First-principles data

| compound | space group | measured | method | result |
|---|---|---|---|---|
| BaRhCuSb₂ | P4/nmm, #129 | - | DFT-r2SCAN | shear modulus 34.9 GPa; Young's modulus of elasticity 91.0 GPa; Poisson ratio 0.31; theoretical density 7.73 g cm⁻³; bulk modulus under hydrostatic loading 77.9 GPa; A_U 0.06 |
| Ca₅Si₂N₆ | C2/c, #15 | - | DFT-r2SCAN | shear modulus 52.4 GPa; Young's modulus of elasticity 135 GPa; Poisson ratio 0.29; theoretical density 3.07 g cm⁻³; bulk modulus under hydrostatic loading 104 GPa; A_U 1.0 |
| neodymium oxyfluoride (NdOF) | Pnma, #62 | NdOF (phase not stated): density 6.69 g/cm³ | DFT-r2SCAN | shear modulus 48.1 GPa; Young's modulus of elasticity 128 GPa; Poisson ratio 0.34; theoretical density 7.14 g cm⁻³; bulk modulus under hydrostatic loading 126 GPa; A_U 0.20 |
| Ti₄In₂C | I4₁/amd, #141 | - | DFT-r2SCAN | shear modulus 74.7 GPa; Young's modulus of elasticity 188 GPa; Poisson ratio 0.26; theoretical density 6.29 g cm⁻³; bulk modulus under hydrostatic loading 127 GPa; A_U 0.27 |
| Ni₂RuZn | P4/mmm, #123 | - | DFT-r2SCAN | shear modulus 96.0 GPa; Young's modulus of elasticity 249 GPa; Poisson ratio 0.30; theoretical density 9.93 g cm⁻³; bulk modulus under hydrostatic loading 206 GPa; A_U 1.1 |
| Sc₅BS₄ | I4/m, #87 | - | DFT-r2SCAN | shear modulus 74.3 GPa; Young's modulus of elasticity 179 GPa; Poisson ratio 0.21; theoretical density 3.50 g cm⁻³; bulk modulus under hydrostatic loading 102 GPa; A_U 0.24 |
| La₁₂Ni₆Ag | Im3̄, #204 | - | DFT-r2SCAN | shear modulus 11.8 GPa; Young's modulus of elasticity 32.0 GPa; Poisson ratio 0.36; theoretical density 6.76 g cm⁻³; bulk modulus under hydrostatic loading 37.7 GPa; A_U 0.17 |
| Ca₂Au₃In₆ | P6̄2m, #189 | - | DFT-r2SCAN | shear modulus 19.0 GPa; Young's modulus of elasticity 51.8 GPa; Poisson ratio 0.36; theoretical density 8.21 g cm⁻³; bulk modulus under hydrostatic loading 61.7 GPa; A_U 0.22 |
| Y₃SbP₂ | P3̄m1, #164 | - | DFT-r2SCAN | shear modulus 51.8 GPa; Young's modulus of elasticity 128 GPa; Poisson ratio 0.23; theoretical density 4.98 g cm⁻³; bulk modulus under hydrostatic loading 80.3 GPa; A_U 0.63 |
| Co2Ni5Pt5 | C2/m | - | DFT-r2SCAN | shear modulus 94.2 GPa; Young's modulus of elasticity 249 GPa; Poisson ratio 0.32; theoretical density 15 g cm⁻³; bulk modulus under hydrostatic loading 232 GPa; A_U 0.66 |
| OsIr₂ZnGa₂Ge₂ | Pnn2, #34 | - | DFT-r2SCAN | shear modulus 85 GPa; Young's modulus of elasticity 222 GPa |
| Ti₆PtAl₂ | P6̄2m, #189 | - | DFT-r2SCAN | shear modulus 67.5 GPa; Young's modulus of elasticity 173 GPa; Poisson ratio 0.28; theoretical density 5.89 g cm⁻³; bulk modulus under hydrostatic loading 132 GPa; A_U 0.09 |
| Ag₃VS₄ | P4̄3m, #215 | - | r²SCAN+rVV10 | shear modulus 9.0 GPa; Young's modulus of elasticity 24.3 GPa; Poisson ratio 0.35; theoretical density 4.02 g cm⁻³; bulk modulus under hydrostatic loading 27.0 GPa; A_U 2.5 |
| Ti₅Mn₂Pd₃ | R3̄m, #166 | - | DFT-r2SCAN | shear modulus 14 GPa; Young's modulus of elasticity 40 GPa |
| V3GeN | Cmcm | - | DFT-r2SCAN | shear modulus 84.4 GPa; Young's modulus of elasticity 223 GPa; Poisson ratio 0.32; theoretical density 6.78 g cm⁻³; bulk modulus under hydrostatic loading 204 GPa; A_U 1.3 |
| C10H15LiO2S | P-1 | - | r²SCAN+rVV10 | shear modulus 3.9 GPa; Young's modulus of elasticity 10.4 GPa; Poisson ratio 0.34; theoretical density 1.31 g cm⁻³; bulk modulus under hydrostatic loading 10.1 GPa; A_U 8.5 |